Computed values

| formula | symmetry | functional | unit cell volume [Å³] | number of formula units Z |
|---|---|---|---|---|
| NaBiF4 (sodium bismuth fluoride) | P4/mmm | DFT-r2SCAN | 85.44 | 1 |